Simulation summary

Compound, Space group, Theory, Result
rhombohedral YInAl2O6, "R32, No. 155", DFT (LDA), "cell volume V (hexagonal axes, Z = 3) 291.6 Å³"
monoclinic CdHgZn2Se4, "Cm, No. 8", PET-OMat-S (machine-learned potential), unit cell volume 429.7 Å³; number of formula units Z 2; volume per atom 26.85 Å³
BaCuSb, P63/mmc, DFT-r2SCAN, unit-cell volume (Z = 2) 175.6 Å³
hexagonal SrAg2Ga3, "P6/mmm, No. 191", DFT-PBEsol, cell volume (Z = 1) 117.8 Å³
tetragonal CuO, "P4_2/mmc, No. 131", PET-OMat-S (machine-learned potential), unit-cell volume (Z = 2) 44.32 Å³
AuPdSn, F-43m, DFT-HSE06, unit cell volume 250.7 Å³; number of atoms in the cell 12
rhombohedral LaAg4ZnAl2, "R-3m, No. 166", DFT-r2SCAN, "volume of the unit cell (hexagonal axes, 24 atoms) 470.2 Å³; volume per atom 19.59 Å³"
ScZr, Pmmn, DFT-r2SCAN, unit cell volume (4 atoms) 95.88 Å³
cubic Rb3TeF, "Pm-3m, No. 221", DFT-r2SCAN, unit cell volume 168.8 Å³; number of formula units Z 1
rhombohedral Ca2Si2Br, "R-3m, No. 166", r2SCAN+rVV10, "volume of the conventional unit cell (hexagonal axes, 15 atoms) 345.9 Å³"
triclinic Hg3GeO4, "P1, No. 1", SevenNet-l3i5+D3(BJ) (machine-learned potential), cell volume V 141.7 Å³; number of atoms in the cell 8
orthorhombic Si2N2O, "Cmc2_1, No. 36", DFT-PBE, unit-cell volume 241.9 Å³; number of formula units Z 4